{"compound": "HfC", "space_group": "P63/mmc", "method": "r2SCAN", "cell volume (Z = 2) [Å³]": 52.57}
{"compound": "orthorhombic CaAgAu2", "space_group": "Cmcm, no. 63", "method": "r2SCAN", "cell volume [Å³]": 323.8, "number of formula units Z": 4}
{"compound": "δ-AuSn", "method": "r2SCAN", "cell volume [Å³]": 92.08, "number of atoms in the cell": 4}
{"compound": "tetragonal Na2Ta3Ru8In2Sn5", "space_group": "P4/mmm, no. 123", "method": "r²SCAN+rVV10", "cell volume (Z = 1) [Å³]": 356.2}
{"compound": "cubic TaNbMoAu", "space_group": "F-43m, no. 216", "method": "MS2", "cell volume (16 atoms) [Å³]": 271.9}
{"compound": "tetragonal TlAgTe2", "space_group": "I-4m2, no. 119", "method": "HSE06", "cell volume (Z = 2) [Å³]": 231.8}
{"compound": "monoclinic Mg2TiGeO6", "space_group": "C2/m, no. 12", "method": "r2SCAN", "cell volume [Å³]": 188.1, "number of formula units Z": 2}
{"compound": "trigonal Cd5BeSe4Te2", "space_group": "P3m1, no. 156", "method": "PBEsol", "cell volume (Z = 1) [Å³]": 339.5}
{"compound": "tetragonal LaTe2 (lanthanum ditelluride)", "space_group": "P4/nmm, no. 129", "method": "PBE", "cell volume (6 atoms) [Å³]": 193.6, "volume per atom [Å³]": 32.26}
{"compound": "NaCu3O2", "space_group": "P-3m1", "method": "PBEsol", "cell volume [Å³]": 91.85, "number of formula units Z": 1}
{"compound": "hexagonal ZrN (zirconium nitride)", "space_group": "P63/mmc, no. 194", "method": "RPBE", "cell volume [Å³]": 49.30, "number of atoms in the cell": 4, "volume per atom [Å³]": 12.32}
{"compound": "monoclinic La2TaNbO8", "space_group": "P2, no. 3", "method": "r2SCAN", "cell volume [Å³]": 165.4, "number of formula units Z": 1, "volume per atom [Å³]": 13.78}
{"compound": "tetragonal ZnGa2Se4 (zinc gallium selenide)", "space_group": "P-42m, no. 111", "method": "PBEsol+D3(BJ)", "cell volume [Å³]": 158.3, "number of formula units Z": 1}
{"compound": "monoclinic MgGeP2O8", "space_group": "C2/m, no. 12", "method": "MACE-MPA-0+D3(BJ) (machine-learned potential)", "cell volume (24 atoms) [Å³]": 253.2}
{"compound": "HfPt3Si4", "space_group": "Pm", "method": "PBE", "cell volume (Z = 1) [Å³]": 130.4, "volume per atom [Å³]": 16.30}
{"compound": "monoclinic Ca2Bi3", "space_group": "C2/m, no. 12", "method": "BEEF-vdW", "cell volume [Å³]": 340.3, "number of atoms in the cell": 10}